* Sc2ZrRh4Zn in R-3m: r²SCAN 3d orbital population per Sc atom (occupied states) 1.8, centroid of the occupied Sc 3d PDOS (EF = 0) -2.84 eV, 4d orbital population per Zr atom (occupied states) 2.9, centroid of the occupied Zr 4d PDOS (EF = 0) -3.36 eV, 4d orbital population per Rh atom (occupied states) 8.4, centroid of the occupied Rh 4d PDOS (EF = 0) -3.01 eV
* HfSSe in P3m1, -1.5% biaxial strain in the (0001) plane: r2SCAN+rVV10 E_strained − E_unstrained 5.799 meV atom⁻¹, ⟨σ∥⟩ (tension positive) -2.611 GPa
* Er2Mg2Ru in No. 139: r²SCAN volume per atom 23 A^3/atom
* SrBi2Te4 in Cmcm: r2SCAN+rVV10 volume per atom 36 A^3/atom
* Lu3TaO7 in C2221, holes: HSE06+SOC thermoelectric power (TEP) at 900 K with doping of 1e+18 per cubic centimetre 760 μV/K, thermoelectric power (TEP) at 900 K with doping of 1e+19 per cubic centimetre 562 μV/K, thermoelectric power (TEP) at 900 K with doping of 1e+20 per cubic centimetre 366 μV/K, thermoelectric power (TEP) at 900 K with doping of 1e+21 per cubic centimetre 185 μV/K
* L12 FeNi3 in No. 221: rVV10 a-axis length 3.560 Å [lab value: a = 3.54 Å (L1_2)]
* CuAu in No. 164: r²SCAN mass per unit volume 14.49 g/cm^3, average nearest-neighbor distance 2.603 Å, a-axis length 2.784 Å, cell parameter along the c axis 8.896 Å, average distance from the Cu site to its 12 nearest neighbors 2.694 Å [lab value: CuAu (tetra-auricupride, P4/mmm): density 15.03 g/cm³]
* Mg14ZnSn in No. 187: r²SCAN E_form 0.0 eV/atom
* Pd3In in No. 221, +1.6% uniaxial strain along [110]: SevenNet-0 (machine-learned potential) (remark: without LO-TO splitting) ω_max(Γ) 167 cm-1
* BaCu5AuP2 in No. 123: r²SCAN plasma energy ħω_p 4.19 eV, Fermi-surface rms average of vF 7.21 ×10⁵ m/s, resistivity–mean free path product (ρλ) 21.3 ×10⁻¹⁶ Ω m², ωp,min 3.61 eV, highest plasma frequency ωp in any direction 4.45 eV, ρ0λ along the best axis 19.1 ×10⁻¹⁶ Ω m²
* HfZr4Zn in No. 123, +1.5% biaxial strain in the (100) plane, other dimensions held: PBEsol density of states N(E) averaged over approximately EF ± 0.2 eV 1.250 states/eV per atom, E_strained − E_unstrained 6.371 meV atom⁻¹, ⟨σ∥⟩ (tension positive) 3.304 GPa
* D019 Mn3Ga in P63/mmc, (30-31) surface: r²SCAN surface energy γ 1.5 J m⁻²
* Li6Mg6In6Te17Se in No. 1: r²SCAN E_form -0.9 eV/atom
* Ba2GaBi4 in No. 139: r2SCAN+rVV10 Fermi-level DOS including spin-orbit effects 0.44 per eV per atom
* CdBe4S2Se3 in No. 44, -1.5% uniaxial strain along [010]: CAM-B3LYP calculated min. direct gap 5.936 eV
* K2Mn(SO4)2·2H2O in No. 2: vdW-DF2 Mn spin moment 4.22 Bohr magnetons
* La2ZnPtO6 in P21/c: r²SCAN B0 165 GPa
* Ca2LaNiPt8 in No. 166: r²SCAN bulk modulus of elasticity 157 GPa
* BaTiO3 in Amm2, F on O's site, site 4e at 0.5 0.24 0.27: r2SCAN with HSE06 band edges (remark: further charges may be stable; By its imaginary polar vibration the perfect crystal would distort at 0 K, and these numbers are for the undistorted form) unpaired electron count at charge +1 0.00, unpaired electron count at charge 0 1
* P6/mmm ThIr5(0001) on Fm-3m Li3Sb(110), fit 2: r2SCAN+rVV10 (remark: this method failed a lab check: work of separation) ideal work of separation 2.83 J m⁻²
* Na2Mn2VSe4 in No. 12: r²SCAN distance between the nearest manganese and selenium atoms 2.40 Å, distance between the nearest vanadium and selenium atoms 2.69 Å, distance between the nearest sodium and selenium atoms 2.99 Å
* CaNiF6 in No. 148, mobile holes (h⁺): r2SCAN+U+SOC (remark: The holes are so heavy that they may hop rather than move in bands, which the calculation assumes) maximum power factor per unit relaxation time (PF/τ) at 300 K 23 ×10¹⁰ W/(m K² s), maximum power factor per unit relaxation time (PF/τ) at 600 K 24 ×10¹⁰ W/(m K² s), maximum power factor per unit relaxation time (PF/τ) at 900 K 21 ×10¹⁰ W/(m K² s)
* Cs2PtH2 in No. 139: r²SCAN highest Γ-point phonon frequency of the simulation cell 1979 cm-1
* Li2Pd in No. 191: r²SCAN plasma energy ħω_p 6.03 eV, Fermi-surface rms average of vF 9.18 ×10⁵ m/s, resistivity–mean free path product (ρλ) 12.7 ×10⁻¹⁶ Ω m², ωp,min 4.64 eV, highest plasma frequency ωp in any direction 8.12 eV, ρ0λ along the best axis 7.31 ×10⁻¹⁶ Ω m²
* CuNiSbS3 in P212121: r2SCAN with HSE06 band edges p-type doping limit above the VBM 0.28 eV, n-type doping limit (E_CBM − EF) 0.07 eV
* C10H9Cl2N3O5 in No. 2: r2SCAN+rVV10 2p orbital population per C atom (occupied states) 2.3, band center ε_2p − E_VBM of occupied C states -6.09 eV, 1s orbital population per H atom (occupied states) 0.5, band center ε_1s − E_VBM of occupied H states -7.44 eV, 2p orbital population per O atom (occupied states) 4.7, band center ε_2p − E_VBM of occupied O states -4.30 eV
* Hf3ZrC2 in No. 166, O at an interstitial site: r²SCAN E_bind (single O interstitial) 6.23 eV, partial atomic volume of a single added O atom -2.1 Å^3, net spin moment change of the simulation cell after inserting one oxygen atom 0.00 Bohr magnetons
* AlTi4N3 in P63/mmc, double counting: following, bands: r2scan, kelvin: 600, wavelength: 5000: r2SCAN+DMFT at 600 K with no U on the anions Eg from paramagnetic DMFT optics 0.0 eV, 5000 nm optical reflectivity within DMFT 74 %, DMFT-calculated linear absorption coefficient for 5000 nm light 17.0 per μm, ratio of DMFT to DFT optical spectral weight up to 0.5 eV 105 %, solar absorptance αs of a planar surface (DMFT) 39.5 %, DMFT luminous transmittance of a 10 nm thick metallic film 28 % [lab value: AlTi4N3 (P63/mmc): band gap 0 eV (a metal, no gap)]
* Y2PtAu3Ga4 in No. 115: r²SCAN mean net atomic charge of Y from Bader analysis 1.82 e, mean net atomic charge of Pt from Bader analysis -1.15 e, mean net atomic charge of Au from Bader analysis -1.31 e, mean net atomic charge of Ga from Bader analysis 0.36 e
* La2Pd4Sb3As in No. 115: r²SCAN 4p orbital population per As atom (occupied states) 3.5, centroid of the occupied As 4p PDOS (EF = 0) -3.76 eV
* C9H14N4O3 in No. 7: r2SCAN+rVV10 ΔE_hull 274 meV atom⁻¹, cohesion energy 4.53 eV/atom, mass per unit volume 1.48 g/cm^3
* Hf4AlC2Bi in No. 187: r²SCAN principal EFG component Vzz at the Bi site -44.1 ×10²¹ V/m², EFG asymmetry parameter η at the Bi site 0.00, modulus of the bismuth nuclear quadrupole coupling e²Qq/h 450 MHz, highest zero-field quadrupole resonance frequency of the Bi nuclei 75.0 MHz